## SrYPt$_{4}$Si$_{4}$ (P4mm, tetragonal)
DFT (r2SCAN) results
strontium 4d density of states at the Fermi energy per eV per strontium atom: 0.47
yttrium 4d density of states at the Fermi energy per eV per yttrium atom: 0.54
platinum 5d density of states at the Fermi energy per eV per platinum atom: 0.30
silicon 3p density of states at the Fermi energy per eV per silicon atom: 0.36

## HfCoSi (Pnma, orthorhombic)
DFT (r2SCAN) results
hafnium 5d density of states at the Fermi energy per eV per hafnium atom: 0.51
cobalt 3d density of states at the Fermi energy per eV per cobalt atom: 0.50
silicon 3p density of states at the Fermi energy per eV per silicon atom: 0.12

## Y$_{6}$Se$_{2}$S$_{3}$ (R-3m, rhombohedral)
DFT (r2SCAN) results
yttrium 4d density of states at the Fermi energy per eV per yttrium atom: 0.78
selenium 4p density of states at the Fermi energy per eV per selenium atom: 0.074
sulfur 3p density of states at the Fermi energy per eV per sulfur atom: 0.073

## Sr$_{5}$Ag$_{2}$Ga$_{2}$ (Cmce, orthorhombic)
DFT (r2SCAN) results
strontium 4d density of states at the Fermi energy per eV per strontium atom: 0.79
silver 4d density of states at the Fermi energy per eV per silver atom: 0.020
gallium 4s density of states at the Fermi energy per eV per gallium atom: 0.032
gallium 4p density of states at the Fermi energy per eV per gallium atom: 0.87

## BaPdGa (P213)
DFT (r2SCAN) results
barium 5d density of states at the Fermi energy per eV per barium atom: 0.62
palladium 4d density of states at the Fermi energy per eV per palladium atom: 0.20
gallium 4s density of states at the Fermi energy per eV per gallium atom: 0.060
gallium 4p density of states at the Fermi energy per eV per gallium atom: 0.85

## Ag2ZnAlSe4 (I-4)
r2SCAN+rVV10 results
silver 4d density of states at the Fermi energy per eV per silver atom: 0.63
zinc 3d density of states at the Fermi energy per eV per zinc atom: 0.055
aluminum 3p density of states at the Fermi energy per eV per aluminum atom: 0.051
selenium 4p density of states at the Fermi energy per eV per selenium atom: 1.13

## Sc4Ni2GaGe4 (C2/m)
DFT (r2SCAN) results
scandium 3d density of states at the Fermi energy per eV per scandium atom: 0.45
nickel 3d density of states at the Fermi energy per eV per nickel atom: 0.48
gallium 4s density of states at the Fermi energy per eV per gallium atom: 0.016
gallium 4p density of states at the Fermi energy per eV per gallium atom: 0.13
germanium 4s density of states at the Fermi energy per eV per germanium atom: 0.007
germanium 4p density of states at the Fermi energy per eV per germanium atom: 0.19

## Mo$_{2}$Ir$_{2}$PtB$_{5}$ (Imm2, orthorhombic)
DFT (r2SCAN) results
molybdenum 4d density of states at the Fermi energy per eV per molybdenum atom: 0.79
iridium 5d density of states at the Fermi energy per eV per iridium atom: 0.62
platinum 5d density of states at the Fermi energy per eV per platinum atom: 0.56
boron 2p density of states at the Fermi energy per eV per boron atom: 0.093